When In2TeSe in P3m1 (P3m1 order with 0% unlike pairs) is calculated with TM (remark: doubtful: it includes the strain energy of another functional's geometry), the energy relative to the P-6m2 order with 33% unlike pairs is 0.084 meV/atom.